Formula; Symmetry; System; experimental value; Method; Remark; Result
Mg3CdSSeTe2; Cm; P = 3 GPa; -; optB88-vdW; -; calculated direct band gap 1.659 eV
Sc2SSe2; Immm; -; -; PET-MAD-S 1.6+D3(BJ) (machine-learned potential); -; "minimum optical phonon frequency ω_min at the Γ point (imaginary modes negative) 110.3 cm-1; mean phonon thermal conductivity κph at a temperature of 300 K 9.615 W m⁻¹ K⁻¹; orientation-averaged phonon thermal conductivity at 300 K for isotopically pure material 9.795 W m⁻¹ K⁻¹"
Sr2HfO4; I4/mmm; P = 15 GPa; -; MACE-MPA-0+D3(BJ) (machine-learned potential); -; "modulus of rigidity (Hill average) 86.09 GPa; Hill-averaged Young's modulus 225.5 GPa; stiffness matrix element C11 391.8 GPa; stiffness matrix element C12 82.82 GPa; stiffness matrix element C13 122.2 GPa; stiffness matrix element C33 341.9 GPa"
TbPtGa; Pnma; -; -; r2SCAN meta-GGA; -; "Tb 5d PDOS at EF (states/eV/Tb atom) 0.55; Pt 5d PDOS at EF (states/eV/Pt atom) 0.21; Ga 4s PDOS at EF (states/eV/Ga atom) 0.043; Ga 4p PDOS at EF (states/eV/Ga atom) 0.56"
diamond-cubic Ge; -; pair made of a Ga substitutional and a Ga substitutional (Ga_Ge–Ga_Ge); -; HSE06 hybrid DFT; -; binding energy Eb ((Ga_Ge–Ga_Ge)^{-2} formed from Ga_Ge^{-1} + Ga_Ge^{-1}, isolated defects minus complex) -0.53 eV
BiSb3Se6; P21/m; -; -; HSE06 hybrid DFT; -; calculated band gap Eg 0.83 eV
Cr2Ti4O11; P-1; -; -; r2SCAN+U; without LO-TO splitting; highest phonon wavenumber at q = 0 (without LO–TO splitting) 802 cm-1
MnPd9Pt2; P4/mmm; -; -; r2SCAN meta-GGA; -; bulk modulus B 189 GPa
PbBi2Po2S2; R-3m; -; -; r2SCAN+rVV10; -; "one-dimensional rms displacement of Pb atoms at 298 K 0.119 Å; one-dimensional rms displacement of Bi atoms at 298 K 0.120 Å; one-dimensional rms displacement of Po atoms at 298 K 0.110 Å; one-dimensional rms displacement of S atoms at 298 K 0.113 Å"
AgGaSeS; I212121; valence-band holes; -; r2SCAN + spin-orbit coupling; The undoped crystal's own electrons and holes change the coefficient by 10 μV/K or more up to 10¹⁸ per cm³ at 900 K, and the second set's often at heavier doping and lower temperature too. Those values hang on the gap, and on giving electrons and holes the same relaxation time. r2SCAN usually makes a gap too narrow. HSE06 gives these bands a gap of 1.83 eV; "thermoelectric power at 600 K and a carrier density of 1e+18 cm⁻³ 712 uV/K; thermoelectric power at 600 K and a carrier density of 1e+19 cm⁻³ 514 uV/K; thermoelectric power at 600 K and a carrier density of 1e+20 cm⁻³ 324 uV/K; thermoelectric power at 600 K and a carrier density of 1e+21 cm⁻³ 158 uV/K"
Gd3MoO7; P212121; at 300 K; -; r2SCAN+U; -; "κ_lat 1.7 W m⁻¹ K⁻¹; kL (no isotope scattering) 1.7 W m⁻¹ K⁻¹; lattice thermal conductivity at a grain size of 100 nm 1.4 W m⁻¹ K⁻¹; thermal diffusivity α (lattice only) 0.70 mm²/s; volumetric specific heat at constant volume 2.48 MJ/(m³ K); heat-capacity-weighted relative anharmonic linewidth (% of phonon frequency) 3.9"
BaAu2In2; Pnma; -; -; r2SCAN meta-GGA; -; "shortest Au–In distance 2.74 Å; shortest Ba–Au distance 3.28 Å"
Mg3CdZn4Se8; P3m1; -; -; DD-r2SCANH; -; calculated band gap Eg 2.68 eV
CaMg4Au; Pmma; (001) surface, ending in Ca over 2 Mg; -; r2SCAN meta-GGA; -; surface energy 0.74 J/m²
PuIr2Si2; P4/nmm; -; -; r2SCAN meta-GGA; -; "number of electrons in occupied 3p states per Si atom 2.6; occupied Si 3p band center relative to the Fermi level -4.24 eV"
Rh5PtAl6; C2/m; Zn incorporated on the Al sublattice (Zn_Al) (next to 6 Al, 1 Pt and 7 Rh), 1 in every 18 substituted; -; DFT (PBEsol); -; ΔE_sub 0.86 eV
SrPd3S4; Pm-3n; -; -; r2SCAN meta-GGA; -; "percentage of solar radiation absorbed by an opaque slab 58 %; luminous transmittance of a 10 nm thick film 34 %; mean interband ε″ (800–2500 nm) 12"
LiF; Fm-3m; -; -; r2SCAN meta-GGA; -; "one-dimensional rms displacement of Li atoms at 0 K 0.083 Å; one-dimensional rms displacement of F atoms at 0 K 0.059 Å"
RbLuZnTe2S; Cmcm; -; -; r2SCAN+rVV10; -; "convex hull distance ΔE_hull 38 meV atom⁻¹; cohesive energy of the solid 3.91 eV per atom; density 5.79 g cm⁻³; E_form (SOC) -1.369 eV per atom"
BaSrTi2O6; P4/mmm; -; Ba0.5Sr0.5TiO3 (alloy, Pm-3m): refractive index 2.45 (film, at 470 nm, 298 K), electronic permittivity 5.48 (298 K, square of refractive index, film deposited at 50% OMR, refractive index squared); r2SCAN shifted to the HSE06 gap; -; "n∞ 2.27; optical dielectric constant 5.13; index of refraction n for 589 nm light 2.36; long-wavelength birefringence 0.002; birefringence value (Δn) at λ = 589 nm 0.003; constringence 17"
Ru7Al; Fm-3m; -; -; PET-OMat-S (machine-learned potential); -; minimum optical phonon frequency ω_min at the Γ point (imaginary modes negative) -61.25 cm-1
Ca3Mg3Zn2; P-62m; -; -; DFT (PBEsol); -; E_f -0.12 eV per atom
Ca2Pd5As2; P4/mmm; -; -; r2SCAN meta-GGA; -; mean atomic volume 18.0 Å3/atom
(010) Ta2O5 surface; C2/m; terminated by Ta2O5 over Ta2O5; -; r2SCAN meta-GGA; -; "occupied surface-state energy relative to the VBM 0.42 eV; direction-averaged surface stress (tensile positive) 3.8 N/m"
Zn5S2Se2Te; R3m; (10-10) in-plane biaxial strain of -1.5%; -; r2SCAN+D3(BJ); -; "total energy per atom referenced to zero strain 3.896 meV atom⁻¹; ⟨σ∥⟩ (tension positive) -1.896 GPa"
Al4As2O9; Pbam; absolute temperature 300 K; -; r2SCAN meta-GGA; -; "lattice thermal conductivity κL of an individual 100 nm crystallite along the a axis 6.6 W m⁻¹ K⁻¹; intragranular κ_lat along the b axis (grain size 100 nm) 8.5 W m⁻¹ K⁻¹; phonon thermal conductivity in the c direction inside one 100 nm grain 11 W m⁻¹ K⁻¹"
Ba2Bi3; Immm; (001) in-plane biaxial strain of -1%; -; MACE-MPA-0 (machine-learned potential); -; minimum optical phonon frequency ω_min at the Γ point (imaginary modes negative) 39.08 cm-1
YCr2AlO6; R3; -; -; DFT (PBEsol); without LO-TO splitting; highest phonon wavenumber at q = 0 (without LO–TO splitting) 652 cm-1
Sn2TeSe2S4; C2; -; -; HSE06+D3(BJ); -; bulk modulus B 39 GPa
(100) NaAl5Ti2O12 surface; Pbam; terminated by O over Ti, Al and 2 O, from the bulk band edges; -; HSE06 hybrid DFT; -; surface ionization potential (IP) 9.30 eV
Hf4RhAg; P4/mmm; -; -; r2SCAN meta-GGA; -; "reflectance dip wavelength 670 nm; reflectance at the dip 49 %"
Zn5Se4S; P3m1; -; -; r2SCAN meta-GGA; -; E_f -0.86 eV per atom